Calculated properties

## RbLuSe$_2$ [P6$_3$/mmc, hexagonal]
r2SCAN+rVV10 results
electron effective mass for density of states calculations: 1.3 m₀
300 K effective density of conduction-band states N$_C$: 3.5e+19 cm^-3
ΔE to next CB: 0.23 eV
effective mass (holes): 0.78 m₀
hole density-of-states effective mass: 2.7 m₀
effective DOS N$_v$ (T = 300 K): 1.1e+20 cm^-3

## Ac$_2$ScInO$_6$ [P2$_1$/c, monoclinic]
r2SCAN meta-GGA results
electron effective mass for density of states calculations: 0.39 m₀
300 K effective density of conduction-band states N$_C$: 6.1e+18 cm^-3
ΔE to next CB: 0.34 eV
effective mass (holes): 1.3 m₀
hole density-of-states effective mass: 1.2 m₀
effective DOS N$_v$ (T = 300 K): 3.4e+19 cm^-3

## HfVRhAl [F-43m]
r2SCAN meta-GGA results
electron effective mass for density of states calculations: 1.4 m₀
300 K effective density of conduction-band states N$_C$: 4e+19 cm^-3
splitting between the lowest CB and the next like-spin CB: 0.22 eV
absolute energy difference between the majority- and minority-spin conduction band edges: 0.24 eV
effective mass (holes): 0.43 m₀
hole density-of-states effective mass: 0.56 m₀

## Li$_2$YBiS$_4$ [P2/m, monoclinic]
r2SCAN meta-GGA results
electron effective mass for density of states calculations: 1.5 m₀
300 K effective density of conduction-band states N$_C$: 4.4e+19 cm^-3
ΔE to next CB: 0.06 eV
effective mass (holes): 0.45 m₀
hole density-of-states effective mass: 0.57 m₀
effective DOS N$_v$ (T = 300 K): 1.1e+19 cm^-3

## AcFeO$_3$ [Imma, orthorhombic]
r2SCAN+U results
electron effective mass for density of states calculations: 15 m₀
300 K effective density of conduction-band states N$_C$: 1.5e+21 cm^-3
splitting between the lowest CB and the next like-spin CB: 0.00 eV
effective mass (holes): 0.96 m₀
hole density-of-states effective mass: 3.5 m₀
effective DOS N$_v$ (T = 300 K): 1.6e+20 cm^-3

## Zn(NH$_3$)$_2$Se$_4$ [P2$_1$, monoclinic]
r2SCAN+rVV10 results
electron effective mass for density of states calculations: 1.7 m₀
300 K effective density of conduction-band states N$_C$: 5.7e+19 cm^-3
ΔE to next CB: 0.17 eV
effective mass (holes): 1.7 m₀
hole density-of-states effective mass: 2.7 m₀
effective DOS N$_v$ (T = 300 K): 1.1e+20 cm^-3

## Na$_2$Ge$_2$Se$_5$ [Pna2$_1$, orthorhombic]
r2SCAN+rVV10 results
electron effective mass for density of states calculations: 0.71 m₀
300 K effective density of conduction-band states N$_C$: 1.5e+19 cm^-3
ΔE to next CB: 0.01 eV
effective mass (holes): 2.7 m₀
hole density-of-states effective mass: 5.4 m₀
effective DOS N$_v$ (T = 300 K): 3.2e+20 cm^-3

## YbBi$_2$S$_4$ [Pnma, orthorhombic]
r2SCAN meta-GGA results
electron effective mass for density of states calculations: 3.7 m₀
300 K effective density of conduction-band states N$_C$: 1.8e+20 cm^-3
ΔE to next CB: 0.00 eV
hole density-of-states effective mass: 35 m₀
effective DOS N$_v$ (T = 300 K): 5.3e+21 cm^-3
VB1–VB2 splitting: 0.00 eV